{"compound": "Immm LiC(101) on C2/m Sc2Si2O7(110)", "method": "r2SCAN+rVV10", "separation work [J/m2]": 0.79, "shortest interfacial contact distance [angstrom]": 1.83, "interfacial dipole [eV]": -1.10}
{"compound": "monoclinic hafnium(IV) oxide", "system": "Na_Hf center", "method": "r2SCAN with HSE06 band edges", "triple acceptor level (3-/2-) above E_v [eV]": 1.64, "triple acceptor level (3-/2-) below E_c [eV]": 4.05}
{"compound": "Sc2HfN3", "space_group": "P-3m1", "method": "PET-OMAD-S (machine-learned potential)", "volume per atom [Å³ per atom]": 11.2}
{"compound": "VCuF6", "space_group": "No. 2", "system": "at T = 300 K", "method": "r2SCAN", "median speed of heat-carrying phonons along the lowest-κ direction [km/s]": 1.8, "median relaxation time of heat-carrying phonons along the lowest-κ direction [ps]": 3.7}